DFT results

| crystal | symmetry | case | functional | remark | result |
|---|---|---|---|---|---|
| tetragonal TiPt₆Sb | P4/mmm | - | r2SCAN | - | formation energy -0.53 eV per atom |
| trigonal HfNb₂C₃ | P-3m1 | - | PBEsol+DMFT at 600 K with a fixed double counting | - | magnetic ions' share of the states at the poorer edge of the gap by DMFT, taken as 0 if there is no gap or a wide band sets it 0.00 % |
| cubic TmAu(100) on top of monoclinic As₂Te₃(201) | - | - | r2SCAN+rVV10 | this method failed a lab check: work of separation | work of separation 2.72 J/m² |
| trigonal Zr₆In₄C₃H₂ | P3m1 | - | r2SCAN | - | formation energy -0.71 eV per atom |
| cubic Ba₃MgO | Pm-3m | - | WC | - | density of states within about 0.4 eV of the Fermi level 0.941 states/eV per atom |
| monoclinic Ba₃Mn₃O₇ | Cc | - | r2SCAN | - | formation energy -2.50 eV per atom |
| orthorhombic LiLa₂HO₃ | Immm | electron transport | HSE06 + spin-orbit coupling | - | Seebeck coefficient at 900 K (doping 1e+18 per cm³) -634 μV/K; Seebeck coefficient at 900 K (doping 1e+19 per cm³) -436 μV/K; Seebeck coefficient at 900 K (doping 1e+20 per cm³) -241 μV/K; Seebeck coefficient at 900 K (doping 1e+21 per cm³) -69 μV/K |
| Se₀.₅₃Si₀.₂₆As₀.₂₁ glass | - | - | r2SCAN with HSE06's shift | a learned potential made the glass; this method failed a lab check: Tauc gap, between like materials | calculated Tauc gap 2.061 eV |
| Ca2ZnRhO5 | Cmc21 | - | r2SCAN | - | formation energy -2.10 eV per atom |
| Tl3VO4 | Imm2 | +0.75% uniaxial strain along [100] | evGW@r2SCAN | doubtful: the step to a band edge, which was taken from another method's bands, may not hold here | calculated band gap 3.89 eV |
| monoclinic ordered Sn₀.₅Ge₀.₅F₃ | C2/c | - | r2SCAN | - | electrons per atom (filled shells, Ge 4p) 0.7; band centre from the valence band top (filled shells, Ge 4p) -5.46 eV; electrons per atom (filled shells, F 2p) 5.6; band centre from the valence band top (filled shells, F 2p) -3.52 eV |
| tetragonal ordered CdSn₀.₅Si₀.₅P₂ | I-4 | phosphorus vacancy (V_P), under the most favorable growth conditions for the defect | r2SCAN with HSE06 band edges | - | formation energy with Fermi level at valence band top (charge -3) 7.21 eV |